Calculations on Ta2Nb2Rh in I4/mmm, no. 139 with r2SCAN meta-GGA yield a volume of the unit cell of 170.9 Å³ and a number of formula units Z of 2.
Calculations on Li3MnAl3O7 in P21, no. 4 with r2SCAN+U yield a volume of the unit cell of 294.8 Å³ and a number of formula units Z of 2.
With r2SCAN meta-GGA, we obtain for CaNbN2 in I41/amd a volume of the unit cell of 192.8 Å³, a number of formula units Z of 4 and a volume per atom of 12.05 Å³.
Calculations on MgGaAlS4 in I-4, no. 82 with r2SCAN+rVV10 yield a volume of the unit cell of 305.1 Å³, a number of formula units Z of 2 and a volume per atom of 21.79 Å³.
Calculations on Sr5Ta6O20 in P-1 with r2SCAN+rVV10 yield a volume of the unit cell of 852.5 Å³, a number of atoms in the cell of 62 and a volume per atom of 13.75 Å³.
Calculations on GeBiSbTe4 in I-4m2, no. 119 with DFT (PBE) yield a volume of the unit cell of 464.0 Å³ and a number of formula units Z of 2.
With r2SCAN meta-GGA, we obtain for Hf9C6As4 in P-3m1, no. 164 a volume of the unit cell (Z = 1) of 285.9 Å³.
With PET-OMat-S (machine-learned potential), we obtain for Ta2MoCN2 in Amm2, no. 38 a volume of the unit cell of 137.4 Å³ and a number of atoms in the cell of 12.
With r2SCAN meta-GGA, we obtain for Cr4Fe2PtNi3 in P4mm, no. 99 (remark: doubtful: it relaxed to a cell whose proportions differ from the given one's by over 8%) a volume of the unit cell (Z = 1) of 121.6 Å³.
Calculations on LaScSi2B2O10 in Pc, no. 7 with HSE06 hybrid DFT yield a volume of the unit cell (32 atoms) of 339.2 Å³ and a volume per atom of 10.60 Å³.
With r2SCAN meta-GGA, we obtain for Ti2MoCo2IrSi3 in Pm, no. 6 a volume of the unit cell (Z = 1) of 118.9 Å³.
Calculations on Ti3MoSi2 in P4/mmm, no. 123 with mBEEF yield a volume of the unit cell of 89.46 Å³, a number of formula units Z of 1 and a volume per atom of 14.91 Å³.
With rev-vdW-DF2, we obtain for Sn2O3H2 in R-3, no. 148 (remark: doubtful: the cells may differ in a second way, such as a distortion that only some of them made, so their differences needn't come from the stated change) a volume of the unit cell (hexagonal axes) of 1118 Å³ and a number of atoms in the cell of 84.
With PET-OMAD-S (machine-learned potential), we obtain for La3InCu4O8 in R-3m, no. 166 a volume of the unit cell (hexagonal axes) of 803.1 Å³ and a number of atoms in the cell of 48.
With HSE06 hybrid DFT, we obtain for TcPt3O6 in Cmmm, no. 65 a volume of the unit cell (Z = 2) of 222.7 Å³ and a volume per atom of 11.13 Å³.
Calculations on Fe4CoNi3 in P4mm, no. 99 with PET-OMat-S (machine-learned potential) yield a volume of the unit cell of 90.05 Å³ and a number of atoms in the cell of 8.
With r2SCAN meta-GGA, we obtain for Ti2Ta5Nb in I4/mmm, no. 139 a volume of the unit cell of 285.1 Å³ and a number of formula units Z of 2.
With DFT (PBE), we obtain for Zn2SO in P-4m2, no. 115 a volume of the unit cell (4 atoms) of 63.48 Å³ and a volume per atom of 15.87 Å³.
Calculations on SnSbAs2 in Cm, no. 8 with DFT (PBEsol) yield a volume of the unit cell of 193.6 Å³ and a number of formula units Z of 2.
Calculations on RuNi3Si8 in C2/m, no. 12 with PET-OMat-S (machine-learned potential) yield a volume of the unit cell (24 atoms) of 330.6 Å³.
Calculations on PdNTe in P21/c, no. 14 with r2SCAN+rVV10 yield a volume of the unit cell (Z = 4) of 267.0 Å³.
With MS-PBEl, we obtain for TaTiPd2Cu2Al2 in P-4m2, no. 115 a volume of the unit cell (8 atoms) of 116.1 Å³.
Calculations on PbCaZr2O6 in I-42m, no. 121 with DFT (PBEsol) yield a volume of the unit cell (Z = 2) of 268.7 Å³ and a volume per atom of 13.43 Å³.
With DFT (PBE), we obtain for Al5GaAs4Sb2 in P1, no. 1 a volume of the unit cell of 307.8 Å³ and a number of formula units Z of 1.